| Formula | Space group | Functional | Result |
|---|---|---|---|
| intermetallic Ba2Rh2Ga | #166 | HSE | cell volume V (hexagonal axes) 497.3 Å³; number of formula units Z 3 |
| Cd3GaSbSe2S | #25 | r²SCAN | cell volume V (Z = 1) 224.0 Å³ |